Computed values

Crystal & Space group & Theory & Result \\
\hline
Al$_{4}$GaIrY & P4/mmm, no. 123 & r2SCAN meta-GGA & conventional cell volume (Z = 1) 125.9 Å³; volume per atom 17.98 Å³ \\
Sn$_{16}$In$_{16}$NiO$_{55}$ & P$\bar{4}$3m, no. 215 & r2SCAN meta-GGA & conventional cell volume 1087 Å³; number of atoms in the cell 88 \\
Sn$_{2}$Co$_{2}$LaB & P4/mmm, no. 123 & HSE06 hybrid DFT & conventional cell volume 106.5 Å³; number of formula units Z 1 \\
Fe$_{2}$CrTi$_{3}$P$_{6}$O$_{24}$ & P1, no. 1 & r²SCAN+U & conventional cell volume 438.8 Å³; number of atoms in the cell 36; volume per atom 12.19 Å³ \\
CsMg$_{3}$ZnPAs$_{2}$ & Pmm2, orthorhombic & DFT (PBEsol) & conventional cell volume 196.7 Å³; number of formula units Z 1 \\
ZrSi2 & Cmcm & HSE06 hybrid DFT & conventional cell volume (Z = 4) 198.4 Å³; volume per atom 16.53 Å³ \\
LiKS & P6$_{3}$/mmc, no. 194 & MACE-MPA-0 (machine-learned potential) & conventional cell volume 140.2 Å³; number of formula units Z 2 \\
LaCa$_{2}$Se$_{3}$ & C2/m, no. 12 & r2SCAN meta-GGA & conventional cell volume 322.3 Å³; number of atoms in the cell 12; volume per atom 26.86 Å³ \\